First-principles data

r2SCAN+rVV10 gives TlSeS in C2/c, no. 15 a magnetic moment of 0.00 μB/formula unit.

PBEsol gives CsLiB2C14 in Amm2, no. 38 a magnetic moment of 0.00 μB/formula unit.

HSE06 predicts that RbYW2O8 in P4/nnc, no. 126 has a magnetic moment of 0.00 μB/formula unit.

r2SCAN predicts that K3CuC4 in R-3m has a magnetic moment of 0.00 μB/formula unit.